1. hexagonal close-packed Pb: r2SCAN meta-GGA mean Bader charge (Pb) 0.00 e
2. Mn3SnC (space group Pm-3m): r2SCAN meta-GGA shear modulus 61.3 GPa, Young's modulus 151 GPa, Poisson ratio 0.23, density 7.17 g/cm³, hydrostatic bulk modulus 94.0 GPa, universal anisotropy index 0.06
3. Ga7Se10 (space group R32), fluorine-for-selenium substitution (FSe), Wyckoff position 9d at (0.59, 0, 0), chemical potential limit that minimizes the defect formation energy: r²SCAN+rVV10 with HSE06 band edges (remark: further charges may be stable) formation energy with Fermi level in mid gap 1.47 eV
4. Cd3STe2 (space group Imm2), ε_biax = -3% in the (001) plane, all other strains zero: DD-RSH-CAM calculated smallest direct gap 1.759 eV
5. Sc2RhAl (space group P4/mmm): r2SCAN meta-GGA field gradient Vzz (Al) 0.10 ×10²¹ V/m², field gradient's asymmetry (Al) 0.00, quadrupole coupling size (Al) 0.337 MHz, highest NQR line (Al) 0.101 MHz
6. TiSnO3 (space group P-31c): r2SCAN meta-GGA hole mass in the heaviest direction 0.52 mₑ, holes' distance to the next band at their edge 1.00 eV, holes' least distance to the next band, among the states near their edge 0.60 eV, distance from the holes' edge to the other spin's 0.00 eV
7. Ag6Zn3F14 (space group P3): r2SCAN meta-GGA electron density of states mass 7.5 m_e, effective density of conduction states at 300 K 5.1e+20 per cm³, distance to the next conduction band of its spin 1.82 eV, distance to the conduction bottom of the other spin 0.03 eV, hole mass 30 m_e, hole density of states mass 13 m_e
8. YAsS4 (space group P-1): r²SCAN+rVV10 hole mass (at 9° from the normal to the ac plane) 0.95 m_e, hole mass (at 8° from c) 3.2 m_e, hole mass (at 6° from a) 6.7 m_e
9. Mn16SiC4 (space group C2/m): r2SCAN meta-GGA mean Bader basin volume (Mn) 11.4 Å³, mean Bader basin volume (Si) 15.5 Å³, mean Bader basin volume (C) 10.1 Å³
10. YF3 (space group P6_3/m), vacant fluorine site (VF): r²SCAN with HSE06 band edges zero phonon line (hole capture at charge 0) 7.31 eV, relaxation energy (hole capture at charge 0) 1.89 eV, mean phonon energy (hole capture at charge 0) 40 meV, lower bound on the Huang Rhys factor (hole capture at charge 0) 47.6, classical barrier to nonradiative capture (hole capture at charge 0) 3.89 eV, emission peak if radiative (hole capture at charge 0) 5.42 eV
11. Ti4Co5Al (space group P4/mmm): r2SCAN meta-GGA formation energy -0.4 eV/atom
12. Sn2OF2 (space group P2_1/m), 119Sn Mössbauer spectrum: r²SCAN+rVV10 mean isomer shift against CaSnO3 or SnO2 3.09 mm/s